First-principles data

We ran HSE06 on Co2Rh9Ir (space group P4/mmm) and found that its computed bandgap energy is 0.00 eV.
We ran GAM on rhombohedral Ca2LaNbO6 (space group R3, #146) (+2% biaxial strain parallel to (0001), zero out-of-plane strain) and found that its computed bandgap energy is 3.50 eV.
We ran r2SCAN+U on BaBi2O4 (space group C2/c) and found that its computed bandgap energy is 3.26 eV.
As measured, unstrained ZnS (8H, P63mc) has a band gap of 3.83 eV. We ran HSE06 on 8H-ZnS ((11-20) plane strained biaxially by -1.2%) and found that its computed bandgap energy is 3.36 eV.
Measurements on NbB2 (phase not stated) find a band gap of 0 eV (metallic, no gap). We ran WC on NbB2 (space group R-3m) and found that its computed bandgap energy is 0.00 eV.
When tetragonal LiLa2AuO2Se2 (space group P-4m2, #115) is calculated with MVS, the computed bandgap energy is 2.25 eV.
We ran HSE06 on BaMoRuP2 (space group I-4m2) and found that its computed bandgap energy is 0.00 eV.
When monoclinic Li2BaGeSe2S2 (space group C2, #5) is calculated with HSE06, the computed bandgap energy is 2.66 eV.
We ran DD-r2SCANH on MgNiF6 (space group R-3) and found that its computed bandgap energy is 6.39 eV.
We ran PBEsol+DMFT on tetragonal Pd4Ni (space group I4/mmm, #139) and found that its computed bandgap energy is 0.00 eV.
When orthorhombic TiVO4 (space group Pmn2_1, #31) is calculated with r2SCAN+U, the computed bandgap energy is 0.95 eV.
We ran HSE06+D3 on rhombohedral Al2B4N5P (space group R3, #146) and found that its computed bandgap energy is 2.80 eV.
When TlAgBe2F6 (space group C2/c) is calculated with HSE06, the computed bandgap energy is 5.24 eV.
We ran HSEsol on tetragonal VTiRh6 (space group P4/mmm, #123) and found that its computed bandgap energy is 0.00 eV.
We ran r2SCAN on monoclinic TiWO5 (space group Cm, #8) and found that its computed bandgap energy is 1.57 eV.
We ran r2SCAN on tetragonal FrNa2AsS4 (space group I-42m, #121) and found that its computed bandgap energy is 2.44 eV.
When CrAs2 (space group Pnnm) is calculated with r2SCAN (remark: not the ground state; doubtful: it relaxed to a cell whose proportions differ from the given one's by over 8%), the computed bandgap energy is 0.00 eV.
When tetragonal Ba8As5H (space group I-4, #82) is calculated with HSE06, the computed bandgap energy is 1.85 eV.
We ran HSE06 on hexagonal TaPtSi (space group P6_3mc, #186) and found that its computed bandgap energy is 0.00 eV.
We ran r2SCAN on hexagonal Dy5NiPb3 (space group P6_3/mcm, #193) (remark: 4f levels left out) and found that its computed bandgap energy is 0.00 eV.
We ran HSE06 on triclinic C14H19N3O3 (space group P-1, #2) and found that its computed bandgap energy is 4.26 eV.
We ran HSE06 on MgGa2SiN4 (space group I-42m) and found that its computed bandgap energy is 4.18 eV.
When triclinic ZnIn3AsS4 (space group P1, #1) is calculated with r2SCAN+rVV10, the computed bandgap energy is 1.65 eV.
When Sr4MnTiO8 (space group Cmmm) is calculated with HSE06, the computed bandgap energy is 3.27 eV.
We ran evGW0@PBEsol on tetragonal ZnIn2SiN4 (space group I-42m, #121) and found that its computed bandgap energy is 2.09 eV.
When a (001) film of Ti2Rh3 (about 8 Å thick, with Ni for the outermost Rh) is calculated with MS0, the computed bandgap energy is 0.00 eV.
When monoclinic ordered GeSe0.5Te0.5 (space group Cm, #8) ((001) plane strained biaxially by -1.5%) is calculated with r2SCAN0, the computed bandgap energy is 1.34 eV.
When monoclinic MgBe2Se3 (space group Cc, #9) is calculated with HSE06, the computed bandgap energy is 3.53 eV.
We ran r2SCAN on tetragonal UNCl (space group P4/nmm, #129) (+3% strain applied along the [001] axis) (remark: doubtful) and found that its computed bandgap energy is 0.00 eV.
When trigonal KYSnBr6 (space group P-31c, #163) is calculated with HSE06, the computed bandgap energy is 4.38 eV.
In experiments on WO3 (P21/c), the band gap is 2.76 eV. When orthorhombic WO3 (space group Pmn2_1, #31) is calculated with r2SCAN+U, the computed bandgap energy is 2.56 eV.
We ran HSE06 on orthorhombic ordered CuSe0.25S0.75 (space group Pmn2_1, #31) and found that its computed bandgap energy is 0.00 eV.